First-principles data

Q: What does GGA-PBE give for NiPtCo2O4 [P2/m]?
A: The unit cell volume is 80.95 Å³ and the number of formula units Z is 1.

Task: estimate the r²SCAN result for Y3Pt4Ge6 [P2_1/m].
Answer: volume of the conventional unit cell 494.5 Å³ and number of formula units Z 2

Task: estimate the r²SCAN result for Cu3F8 [P2_1/c].
Answer: unit-cell volume 257.2 Å³ and number of atoms in the cell 22

Q: What does r²SCAN give for ordered Zn0.5Cd0.5O [P-4m2]?
A: The cell volume V is 55.43 Å³ and the number of atoms in the cell is 4.